Simulation summary

At the the study of a defect (r2SCAN, along one configuration coordinate) level, a Co atom occupying a Si lattice site in pyrochlore Sc2Si2O7 (No. 227) shows a defect luminescence FWHM at 300 K of 0.61 eV and a HR factor of the defect of 9.1. According to the study of a defect (r2SCAN, along one configuration coordinate), a Cu atom occupying a Mg lattice site in MgS (No. 216) has a defect luminescence FWHM at 300 K of 0.36 eV and a HR factor of the defect of 8.9. According to the study of a defect (r2SCAN, along one configuration coordinate), a Ni atom occupying a Si lattice site in ZnCu2SiTe3S (No. 8) has a defect luminescence FWHM at 300 K of 0.12 eV. According to the study of a defect (r2SCAN+rVV10, along one configuration coordinate), B on C's site in C5H7ON3S·3H2O (P-1) has a defect luminescence FWHM at 300 K of 0.69 eV and a HR factor of the defect of 3.6. At the the study of a defect (r2SCAN, along one configuration coordinate) level, a Fe atom occupying a vanadium lattice site in zircon VScO4 shows a defect luminescence FWHM at 300 K of 0.64 eV and a HR factor of the defect of 13.4.